Calculated properties

SrCuTeF in P4/nmm was studied in mBEEF, where its cell volume V equals 167.9 Å³ and its number of formula units Z equals 2.

LaGaAl3 in I4mm was studied in r²SCAN, where its cell volume V (10 atoms) equals 207.0 Å³ and its volume per atom equals 20.70 Å³.

Tl2Cu2SnS4 in C222 was studied in HSEsol, where its cell volume V (18 atoms) equals 396.5 Å³.

Within EAM (force field), WCo5 in P-62m is found to have a cell volume V of 71.20 Å³ and a number of formula units Z of 1.